Computed values

Crystal, Symmetry, Method, Result
tetragonal MoY2SiO8, "I-4, no. 82", r2SCAN shifted to the HSE06 gap, refractive index in the long-wavelength limit 2.07; optical dielectric constant 4.28; index of refraction at 589 nm 2.12; Δn (long-wavelength limit) 0.102; birefringence at a wavelength of 589 nm 0.120; Abbe number V_d 25
monoclinic UPb2Li3Se6, "C2/m, no. 12", r2SCAN+rVV10 shifted to the HSE06 gap, refractive index in the long-wavelength limit 2.87; optical dielectric constant 8.24; index of refraction at 589 nm 3.32; Δn (long-wavelength limit) 0.173; birefringence at a wavelength of 589 nm 0.311; direct absorption onset at α = 1 μm⁻¹ 1.77 eV
Ba3U4O12, C2/m, r2SCAN+U shifted to the HSE06 gap, refractive index in the long-wavelength limit 2.06; optical dielectric constant 4.25; index of refraction at 589 nm 2.20; Δn (long-wavelength limit) 0.070; birefringence at a wavelength of 589 nm 0.206; direct absorption onset at α = 1 μm⁻¹ 2.34 eV
trigonal CrCoCuF6, "P-31c, no. 163", r2SCAN+U shifted to the HSE06 gap, refractive index in the long-wavelength limit 1.83; optical dielectric constant 3.35; index of refraction at 589 nm 2.16; Δn (long-wavelength limit) 0.006; birefringence at a wavelength of 589 nm 0.045; direct absorption onset at α = 1 μm⁻¹ 2.44 eV
monoclinic Bi2BaB4O10, "P21/c, no. 14", r2SCAN shifted to the HSE06 gap, refractive index in the long-wavelength limit 1.96; optical dielectric constant 3.83; index of refraction at 589 nm 2.00; Δn (long-wavelength limit) 0.041; birefringence at a wavelength of 589 nm 0.046; Abbe number V_d 34
monoclinic AlIn2BiSe6, "C2/c, no. 15", r2SCAN+rVV10 shifted to the HSE06 gap, refractive index in the long-wavelength limit 2.82; optical dielectric constant 7.93; index of refraction at 589 nm 3.28; Δn (long-wavelength limit) 0.160; birefringence at a wavelength of 589 nm 0.351; direct absorption onset at α = 1 μm⁻¹ 2.24 eV
monoclinic C10H8F3NO3S, "P21, no. 4", r2SCAN+rVV10 shifted to the HSE06 gap, refractive index in the long-wavelength limit 1.69; optical dielectric constant 2.86; index of refraction at 589 nm 1.72; Δn (long-wavelength limit) 0.123; birefringence at a wavelength of 589 nm 0.135; Abbe number V_d 33
trigonal Sn2PoS6, "P-31m, no. 162", r2SCAN+rVV10 shifted to the HSE06 gap, refractive index in the long-wavelength limit 3.01; optical dielectric constant 9.05; index of refraction at 589 nm 3.46; Δn (long-wavelength limit) 0.305; birefringence at a wavelength of 589 nm 0.464; direct absorption onset at α = 1 μm⁻¹ 2.52 eV
monoclinic Ga2MnBr2Cl6, "C2/m, no. 12", r2SCAN+U+rVV10 shifted to the HSE06 gap, refractive index in the long-wavelength limit 1.78; optical dielectric constant 3.15; index of refraction at 589 nm 1.81; Δn (long-wavelength limit) 0.096; birefringence at a wavelength of 589 nm 0.105; Abbe number V_d 36
triclinic HgC2NH2I2, "P-1, no. 2", r2SCAN+rVV10 shifted to the HSE06 gap, refractive index in the long-wavelength limit 2.05; optical dielectric constant 4.18; index of refraction at 589 nm 2.13; Δn (long-wavelength limit) 0.370; birefringence at a wavelength of 589 nm 0.433; Abbe number V_d 16
monoclinic Fe4Cs7S8, "Cc, no. 9", r2SCAN+rVV10 shifted to the HSE06 gap, refractive index in the long-wavelength limit 2.12; optical dielectric constant 4.48; index of refraction at 589 nm 2.39; Δn (long-wavelength limit) 0.014; birefringence at a wavelength of 589 nm 0.050; direct absorption onset at α = 1 μm⁻¹ 2.25 eV
monoclinic URa2K3O6, "C2/m, no. 12", r2SCAN+U shifted to the HSE06 gap, refractive index in the long-wavelength limit 1.84; optical dielectric constant 3.37; index of refraction at 589 nm 1.87; Δn (long-wavelength limit) 0.055; birefringence at a wavelength of 589 nm 0.062; Abbe number V_d 32